DFT results

triclinic GaSe2 (space group P-1, No. 2) was studied in HSE06+D3, where its unit cell volume equals 161.5 Å³, its number of atoms in the cell equals 6 and its volume per atom equals 26.92 Å³.